Calculated properties

monoclinic Ni<sub>7</sub>CrNb<sub>16</sub>O<sub>48</sub> [C2] was studied in r²SCAN+U, where its unit cell volume (Z = 2) equals 1616 Å³.

Within MS1, tetragonal Ir<sub>2</sub>CoAl<sub>4</sub> [P4/mmm] is found to have a unit-cell volume (7 atoms) of 100.6 Å³.

Cs2(AsF6)F [P4/nmm] was studied in r2SCAN meta-GGA, where its cell volume V equals 424.0 Å³ and its number of formula units Z equals 2.

orthorhombic LiMnPO<sub>4</sub> [Pnma] was studied in DFT (PBE) (remark: not the ground state), where its conventional cell volume equals 308.9 Å³ and its number of formula units Z equals 4.

WS3 [P6/mmm] was studied in PET-OMAD-S (machine-learned potential), where its conventional cell volume (12 atoms) equals 324.0 Å³.

Within HSE06 hybrid DFT, tetragonal Al<sub>3</sub>InTe<sub>4</sub> [I-42m] is found to have a unit cell volume of 462.6 Å³, a number of formula units Z of 2 and a volume per atom of 28.91 Å³.

tetragonal Ta<sub>2</sub>Pd [I4/mcm] was studied in EAM (force field), where its unit-cell volume (Z = 4) equals 215.7 Å³.

Within PET-OMat-S+D3(BJ) (machine-learned potential), tetragonal Na<sub>2</sub>AgBr<sub>3</sub> [I4/mmm] is found to have a unit cell volume of 297.4 Å³ and a number of formula units Z of 2.